{"formula": "CeRhIn", "sg": "P-62m", "xc": "r²SCAN", "magnetisation μ_0M [T]": 0.16, "degree of spin polarisation at the Fermi energy [%]": 52}
{"formula": "cubic Ba2MgFeO6", "sg": "Fm-3m", "xc": "r2SCAN+U", "magnetisation μ_0M [T]": 0.37, "degree of spin polarisation at the Fermi energy [%]": -100}
{"formula": "monoclinic MnP4O12", "sg": "P2_1", "xc": "r2SCAN+U", "magnetisation μ_0M [T]": 0.15}
{"formula": "monoclinic NiAuSe4", "sg": "P2/m", "xc": "r²SCAN", "magnetisation μ_0M [T]": 0.091, "degree of spin polarisation at the Fermi energy [%]": 79}
{"formula": "monoclinic Ba8RhIn2", "sg": "C2/m", "xc": "r²SCAN", "magnetisation μ_0M [T]": 0.003, "degree of spin polarisation at the Fermi energy [%]": 22}
{"formula": "tetragonal Y4GeBi2", "sg": "I-42d", "xc": "r2SCAN+rVV10", "magnetisation μ_0M [T]": 0.12, "degree of spin polarisation at the Fermi energy [%]": 74}
{"formula": "hexagonal Ba9In3N2", "sg": "P6_3/mmc", "xc": "r²SCAN", "magnetisation μ_0M [T]": 0.048, "degree of spin polarisation at the Fermi energy [%]": -44}
{"formula": "ZrTi3Co2", "sg": "Cmcm", "xc": "r²SCAN", "magnetisation μ_0M [T]": 0.003, "degree of spin polarisation at the Fermi energy [%]": 16}
{"formula": "monoclinic TlGdBeF6", "sg": "P2_1/m", "xc": "r²SCAN", "magnetisation μ_0M [T]": 0.64}
{"formula": "VCrFe6", "sg": "Pm-3", "xc": "r²SCAN", "magnetisation μ_0M [T]": 1.33, "degree of spin polarisation at the Fermi energy [%]": 29}
{"formula": "monoclinic CrPa8S17", "sg": "C2/m", "xc": "r²SCAN", "magnetisation μ_0M [T]": 0.24, "degree of spin polarisation at the Fermi energy [%]": 100}
{"formula": "monoclinic FePd3Pt4", "sg": "C2/m", "xc": "r²SCAN", "magnetisation μ_0M [T]": 0.58, "degree of spin polarisation at the Fermi energy [%]": -44}
{"formula": "tetragonal Cu2MgInS4", "sg": "I-42m", "xc": "r²SCAN", "magnetisation μ_0M [T]": 0.036, "degree of spin polarisation at the Fermi energy [%]": -36}
{"formula": "CrWO4", "sg": "Pc", "xc": "r2SCAN+U", "magnetisation μ_0M [T]": 0.73}
{"formula": "monoclinic Ba2Y3Sn4", "sg": "P2_1/c", "xc": "r²SCAN", "magnetisation μ_0M [T]": 0.035, "degree of spin polarisation at the Fermi energy [%]": -15}
{"formula": "orthorhombic CsCuAmS3", "sg": "Cmcm", "xc": "r2SCAN+rVV10", "magnetisation μ_0M [T]": 0.37, "degree of spin polarisation at the Fermi energy [%]": 100}